Calculated properties

At the MACE-MPA-0+D3(BJ) (machine-learned potential) level, Cu2Sc2SeSTe2 (#5) shows a bulk modulus K of 62 GPa.
According to MACE-MPA-0 (machine-learned potential), HfMnIrSn (F-43m) has a bulk modulus K of 148 GPa.
At the r²SCAN+rVV10 level, AuS<sub>2</sub>O<sub>6</sub>F<sub>2</sub> (P-1) shows a bulk modulus K of 16 GPa.
At the r²SCAN level, CrAs<sub>4</sub> (C2/c) shows a bulk modulus K of 57 GPa.
At the r²SCAN level, Mg<sub>3</sub>Ag<sub>2</sub>Ga<sub>4</sub>Al<sub>2</sub> (P-3m1) shows a bulk modulus K of 69 GPa.
At the r²SCAN level, LaSi3N5 (P212121) shows a bulk modulus K of 178 GPa.
At the r²SCAN+rVV10 level, CuCd<sub>2</sub>AlSe<sub>2</sub>S<sub>2</sub> (Cm) shows a bulk modulus K of 48 GPa.
At the r²SCAN level, Sr<sub>5</sub>Ru<sub>2</sub>N<sub>7</sub> (P-1) shows a bulk modulus K of 76 GPa.
At the r²SCAN level, CaTi4(AsO4)6 (R-3) shows a bulk modulus K of 61 GPa.
At the r²SCAN+U level, nickel(II) metavanadate (C2/c) shows a bulk modulus K of 71 GPa.
According to PBEsol, Nb<sub>3</sub>Ru<sub>2</sub>Mo<sub>2</sub> (R-3m) has a bulk modulus K of 248 GPa.
According to SevenNet-0 (machine-learned potential), FeCo<sub>2</sub>Ni (I-4m2) has a bulk modulus K of 152 GPa.
At the r²SCAN level, CaNi<sub>2</sub>Ga<sub>3</sub> (Cmcm) shows a bulk modulus K of 96 GPa.
At the r²SCAN level, Fe<sub>5</sub>Al (C2/m) shows a bulk modulus K of 161 GPa.
At the PET-OMAD-S (machine-learned potential) level, TiWSi2C4 (P3m1) shows a bulk modulus K of 205 GPa.
According to r²SCAN, Zr2MoPt (P4/mmm) has a bulk modulus K of 170 GPa.
At the r²SCAN+rVV10 level, BiAs<sub>2</sub>S<sub>4</sub> (P1) shows a bulk modulus K of 24 GPa.
At the r²SCAN+U level, V<sub>4</sub>Mo<sub>2</sub>O<sub>13</sub> (C2/m) shows a bulk modulus K of 168 GPa.
At the r²SCAN level, PdPt<sub>4</sub>Ag (P4/mmm) shows a bulk modulus K of 215 GPa.
At the r²SCAN level, La2Co3NiSi4 (P-4m2) shows a bulk modulus K of 116 GPa.
At the r²SCAN+rVV10 level, barium nickel diphosphate (Pnma) shows a bulk modulus K of 45 GPa.
According to r²SCAN, MgAuIn<sub>2</sub> (Cmcm) has a bulk modulus K of 70 GPa.
At the r²SCAN level, Zr<sub>5</sub>TiRh<sub>6</sub> (C2/m) shows a bulk modulus K of 177 GPa.
According to r²SCAN, SrMnNiAs<sub>2</sub> (I-4m2) has a bulk modulus K of 60 GPa.
At the r²SCAN+U level, AgCuCrF<sub>6</sub> (C2/c) shows a bulk modulus K of 51 GPa.
According to r²SCAN, Y<sub>2</sub>NiRh (Fm-3m) has a bulk modulus K of 103 GPa.
According to r²SCAN+U, A-site-ordered perovskite strontium copper titanate has a bulk modulus K of 224 GPa.
At the r²SCAN level, Sc<sub>2</sub>WRu<sub>3</sub> (Cmmm) shows a bulk modulus K of 195 GPa.
According to r²SCAN, Re<sub>2</sub>IrAl<sub>3</sub>Ge<sub>2</sub> (P4mm) has a bulk modulus K of 210 GPa.
At the rVV10 level, tungsten(IV) fluoride (I4/mmm) shows a bulk modulus K of 60 GPa.
At the r²SCAN+rVV10 level, ZrCl (P-3m1) shows a bulk modulus K of 47 GPa.
According to PBEsol, Mo<sub>2</sub>RhNi (Pmmm) has a bulk modulus K of 279 GPa.